diarsenic trisulfide (No. 166) by r2SCAN+rVV10 -> elastic constant (C11) 134 GPa, elastic constant (C12) 36.1 GPa, elastic constant (C13) 16.5 GPa, elastic constant (C33) 41.0 GPa, elastic constant (C44) 16.0 GPa, elastic constant (C14) -6.6 GPa
C2H8NNaO6P2 (No. 2) by r2SCAN+rVV10 -> elastic constant (C11) 80.1 GPa, elastic constant (C12) 19.7 GPa, elastic constant (C13) 25.4 GPa, elastic constant (C22) 48.7 GPa, elastic constant (C23) 14.4 GPa, elastic constant (C33) 51.4 GPa
NiNF (No. 164) by r2SCAN+rVV10 -> elastic constant (C11) 196 GPa, elastic constant (C12) 62.1 GPa, elastic constant (C13) 36.0 GPa, elastic constant (C33) 76.9 GPa, elastic constant (C44) 27.9 GPa, elastic constant (C14) 1.2 GPa
AlBa2GeP (No. 11) by r2SCAN+rVV10 -> elastic constant (C11) 44.6 GPa, elastic constant (C12) 15.0 GPa, elastic constant (C13) 23.9 GPa, elastic constant (C22) 86.7 GPa, elastic constant (C23) 17.9 GPa, elastic constant (C33) 53.9 GPa
FeCo3 (I4/mmm) by DFT-r2SCAN -> elastic constant (C11) 234 GPa, elastic constant (C12) 191 GPa, elastic constant (C13) 187 GPa, elastic constant (C33) 228 GPa, elastic constant (C44) 133 GPa, elastic constant (C66) 136 GPa
Ir6TiZr5 (No. 12) by DFT-r2SCAN -> elastic constant (C11) 309 GPa, elastic constant (C12) 158 GPa, elastic constant (C13) 138 GPa, elastic constant (C22) 314 GPa, elastic constant (C23) 196 GPa, elastic constant (C33) 250 GPa
IrMo3Ti4 (No. 47) by DFT-r2SCAN -> elastic constant (C11) 266 GPa, elastic constant (C12) 160 GPa, elastic constant (C13) 170 GPa, elastic constant (C22) 259 GPa, elastic constant (C23) 169 GPa, elastic constant (C33) 259 GPa
AmI3O9 (No. 14) by DFT-r2SCAN -> elastic constant (C46) -1.0 GPa
MoBa2O3F4 (No. 9) by DFT-r2SCAN -> elastic constant (C11) 96.8 GPa, elastic constant (C12) 47.4 GPa, elastic constant (C13) 45.5 GPa, elastic constant (C22) 93.5 GPa, elastic constant (C23) 48.7 GPa, elastic constant (C33) 109 GPa
GaCo2La2C (No. 71) by DFT-r2SCAN -> elastic constant (C11) 163 GPa, elastic constant (C12) 68.6 GPa, elastic constant (C13) 63.3 GPa, elastic constant (C22) 227 GPa, elastic constant (C23) 34.6 GPa, elastic constant (C33) 114 GPa
CrH2P3O10 (No. 14) by r2SCAN+U -> elastic constant (C11) 86.0 GPa, elastic constant (C12) 26.1 GPa, elastic constant (C13) 9.1 GPa, elastic constant (C22) 97.5 GPa, elastic constant (C23) 17.1 GPa, elastic constant (C33) 74.7 GPa
C5H8ClN3 (No. 12) by r2SCAN+rVV10 -> elastic constant (C44) 4.2 GPa, elastic constant (C55) 7.2 GPa, elastic constant (C66) 3.1 GPa, elastic constant (C15) 4.1 GPa, elastic constant (C25) 1.7 GPa, elastic constant (C35) -1.8 GPa
Ir5V3 (No. 65) by DFT-r2SCAN -> elastic constant (C44) 261 GPa, elastic constant (C55) 210 GPa, elastic constant (C66) 214 GPa
BiSnIn (No. 216) by r2SCAN+rVV10 (remark: elastically unstable) -> elastic constant (C11) 41.7 GPa, elastic constant (C12) 38.5 GPa, elastic constant (C44) -3.3 GPa
MnMgLa2Se5 (No. 36) by DFT-r2SCAN -> elastic constant (C11) 114 GPa, elastic constant (C12) 42.0 GPa, elastic constant (C13) 44.6 GPa, elastic constant (C22) 97.4 GPa, elastic constant (C23) 44.4 GPa, elastic constant (C33) 91.0 GPa
RhCo3Sc4 (No. 47) by DFT-r2SCAN -> elastic constant (C11) 212 GPa, elastic constant (C12) 62.5 GPa, elastic constant (C13) 58.5 GPa, elastic constant (C22) 192 GPa, elastic constant (C23) 77.7 GPa, elastic constant (C33) 190 GPa
ZnPdHf2 (No. 123) by DFT-r2SCAN -> elastic constant (C11) 172 GPa, elastic constant (C12) 133 GPa, elastic constant (C13) 121 GPa, elastic constant (C33) 183 GPa, elastic constant (C44) 54.8 GPa, elastic constant (C66) 52.8 GPa
double perovskite IrMgEu2O6 by DFT-r2SCAN -> elastic constant (C46) 4.5 GPa
Au2SbP2 (No. 12) by DFT-r2SCAN -> elastic constant (C46) 3.7 GPa
Ca2Mo3O8 (P-1) by r2SCAN+U -> elastic constant (C45) -3.2 GPa, elastic constant (C46) 7.5 GPa, elastic constant (C56) 1.6 GPa
Na3VF6 (P21/c) by r2SCAN+U -> elastic constant (C44) 27.4 GPa, elastic constant (C55) 20.8 GPa, elastic constant (C66) 28.4 GPa, elastic constant (C15) -1.7 GPa, elastic constant (C25) -3.5 GPa, elastic constant (C35) 8.3 GPa
NiZn2TeO6 (No. 15) by r2SCAN+U (remark: elastically unstable) -> elastic constant (C44) 70.5 GPa, elastic constant (C55) 48.2 GPa, elastic constant (C66) -22.1 GPa, elastic constant (C15) -13.7 GPa, elastic constant (C25) -3.8 GPa, elastic constant (C35) -41.9 GPa
MgBaB2O5 (No. 14) by DFT-r2SCAN -> elastic constant (C44) 53.7 GPa, elastic constant (C55) 22.3 GPa, elastic constant (C66) 18.3 GPa, elastic constant (C15) -3.3 GPa, elastic constant (C25) -11.1 GPa, elastic constant (C35) -8.6 GPa
cerous formate (No. 160) by r2SCAN+U -> elastic constant (C11) 125 GPa, elastic constant (C12) 65.9 GPa, elastic constant (C13) 51.4 GPa, elastic constant (C33) 118 GPa, elastic constant (C44) 29.1 GPa, elastic constant (C14) -8.8 GPa